Calculated properties

Task: estimate the r2SCAN with HSE06 band edges result for O-site F (F_O) in LiC2O2 in C2/m, no. 12 (Wyckoff position 4i (0.19, 0, 0.13)).
Answer: ZPL (h⁺ capture at q = 0) 1.95 eV, relaxation energy for hole capture in charge state 0 1.40 eV, mean phonon energy of the q → q + 1 hole-capture transition with q = 0 89 meV and Huang–Rhys factor S (lower bound, hole capture, q = 0) 15.7

Task: estimate the DD-RSH-CAM result for Ga-site Bi (Bi_Ga) in α-GaN (remark: further charges may be stable).
Answer: ZPL (h⁺ capture at q = +1) 1.85 eV, relaxation energy for hole capture in charge state +1 0.64 eV, mean phonon energy of the q → q + 1 hole-capture transition with q = +1 71 meV, Huang–Rhys factor S (lower bound, hole capture, q = +1) 9.1, classical activation energy for non-radiative capture of a hole by the defect with charge +1 0.57 eV and PL peak position for radiative hole capture by the +1 charge state 1.21 eV